First-principles data

According to LDA+U, LiMgFeO<sub>3</sub> (#44) has a total magnetic moment of 0.00 μB/formula unit. At the r2SCAN+rVV10 level, NaLiPuCl<sub>6</sub> (#163) shows a total magnetic moment of 4.00 μB/formula unit. According to DFT-r2SCAN, La3CoO7 (Cmcm) has a total magnetic moment of 2.00 μB/formula unit. At the DFT-r2SCAN level, Ra3CoScO6 (Cmcm) shows a total magnetic moment of 0.00 μB/formula unit. At the DFT-r2SCAN level, CoRuP<sub>2</sub> (#11) shows a total magnetic moment of 0.00 μB/formula unit. According to DFT-r2SCAN, Ti2Ta3C3N2 (I4/mmm) has a total magnetic moment of 0.00 μB/formula unit. At the r2SCAN+rVV10 level, CrPd8 (I4/mmm) (remark: not the ground state) shows a total magnetic moment of 2.30 μB/formula unit. At the HSE06+D3 level, BiSbS3 (Pnma) shows a total magnetic moment of 0.00 μB/formula unit. According to DFT-r2SCAN, Li<sub>2</sub>ZnO<sub>2</sub> (#9) has a total magnetic moment of 0.00 μB/formula unit. At the r2SCANh level, BaCaTh2O6 (Pmc21) shows a total magnetic moment of 0.00 μB/formula unit. According to DFT-r2SCAN, YSnI (#129) has a total magnetic moment of 0.00 μB/formula unit. According to DFT-r2SCAN, MoN (P-6m2) has a total magnetic moment of 0.00 μB/formula unit. At the r2SCAN+rVV10 level, Cs2Ni2RhS4 (Fmmm) shows a total magnetic moment of 1.00 μB/formula unit. At the WC level, LaCoSi (#129) shows a total magnetic moment of 0.30 μB/formula unit. At the DFT-r2SCAN level, YScCu<sub>2</sub>In (#136) shows a total magnetic moment of 0.00 μB/formula unit. According to DFT-HSE06, Cs2TiPCl (P-6m2) (remark: another spin order may be lower) has a total magnetic moment of 1.78 μB/formula unit.